First-principles data

- hexagonal LaSn3 (space group P63/mmc): GGA-PBE volume of the conventional unit cell (8 atoms) 226.3 Å³
- tetragonal AuReO4 (space group I-4): MACE-MPA-0 (machine-learned potential) (remark: doubtful: it relaxed to a cell whose proportions differ from the given one's by over 8%) volume of the conventional unit cell 219.2 Å³, number of atoms in the cell 12